DFT results

Q: What does r2SCAN meta-GGA give for Nb2SnPbS4 [#156]?
A: The density is 6.10 g/cm³, the energy above competing phases is 62 meV/atom, the cohesive energy is 4.82 eV/atom and the states at Fermi level is 0.50 per eV per atom.

Task: estimate the r2SCAN with spin–orbit coupling result for Al3Mn4V [#123].
Answer: orbital moments (spins along c, V) -0.021 μB and orbital moments (spins along a, V) -0.020 μB

Q: What does r2SCAN meta-GGA give for the (321) Al4Ir3Os surface [#229]?
A: The surface energy is 2.85 J/m².

Q: What does rVV10 give for livingstonite HgSb4S8?
A: The calculated least direct gap is 1.15 eV.

Task: estimate the r2SCAN meta-GGA result for MnYbSi [#62].
Answer: sizes of spin moments (with spin-orbit coupling, Mn) 3.71 μB

Task: estimate the DD-RSH-CAM result for a Rh-on-Si substitution in disilicon dinitride oxide (Si2ON2) [#36].
Answer: transition level above valence band (-1/-2) 5.18 eV, transition level below conduction band (-1/-2) 2.95 eV, transition level above valence band (-2/-3) 6.56 eV and transition level below conduction band (-2/-3) 1.57 eV

Q: What does r2SCAN meta-GGA give for NaCaGeO4H [#4]?
A: The gap slope with pressure is 58.5 meV/GPa, the calculated gap slope with log volume is -4.77 eV, the calculated least direct gap slope with log volume is -4.97 eV and the hydrostatic bulk modulus is 81.6 GPa.

Task: estimate the r2SCAN, against HSE06's band edges result for an Ag-on-Ga substitution in wurtzite gallium nitride.
Answer: defect's donor level, below the conduction-band bottom 2.36 eV

Task: estimate the r2SCAN meta-GGA result for Ga4Pt2CaSr [#38].
Answer: width of hyperbolic range 0.00 eV and mean interband ε2 from 800 to 2500 nm 31

Q: What does r2SCAN+U give for paramontroseite vanadium dioxide [#62] (T/K = 600)?
A: The lattice thermal conductivity (a) is 5.3 W/(m K), the lattice thermal conductivity (b) is 8.4 W/(m K) and the lattice thermal conductivity (c) is 3.6 W/(m K).

Q: What does r2SCAN meta-GGA give for In2Cu2PdNiTi2 [#115]?
A: The resistivity times mean free path along worst axis is 19.6 ×10⁻¹⁶ Ω m².

Task: estimate the revPBE+D3 result for cadmium silicon phosphide (CdSiP2) [#122].
Answer: isotropic shear modulus 38.2 GPa, isotropic Young's modulus 99.8 GPa, isotropic Poisson's ratio 0.305, elastic constant C11 126 GPa, elastic constant C12 63.7 GPa and elastic constant C13 71.6 GPa

Task: estimate the PBE0 result for an Al vacancy paired with a Si-on-Al substitution in 2H-aluminum nitride.
Answer: transition level above valence band (+2/+1) 0.62 eV, transition level above valence band (+1/0) 1.72 eV, transition level above valence band (0/-1) 2.41 eV and transition level above valence band (-1/-2) 2.79 eV

Q: What does r2SCAN meta-GGA give for Ni3CaB2 [#181]?
A: The reflectance (450 nm) is 44 %, the reflectance (550 nm) is 54 %, the reflectance (633 nm) is 55 % and the reflectance (650 nm) is 54 %.

Q: What does r2SCAN meta-GGA give for Hf4Ga3 [P6/mmm]?
A: The nearest neighbours (Hf–Hf) is 2.57 Å and the nearest neighbours (Ga–Ga) is 2.65 Å.

Q: What does r2SCAN+U give for CrBaF4 [#12]?
A: The magnetisation is 0.44 T.